Calculated properties

## Pd1 Se6 Ta2 (C2/m, No. 12), on the lattice of PdV2Se6
optPBE-vdW results
DOS near E_F (about ±0.2 eV): 0.470 states/eV per atom

## Mn1 Nb1 Ru1 Ti1 (F-43m, No. 216)
DFT (PBEsol) results
DOS near E_F (about ±0.2 eV): 0.330 states/eV per atom
⟨v_F⟩: 4.031 10⁵ m/s
G_Hill: 102.1 GPa
Hill Young's modulus E_H: 267.6 GPa
elastic stiffness coefficient c11: 438.1 GPa
elastic stiffness coefficient c12: 133.6 GPa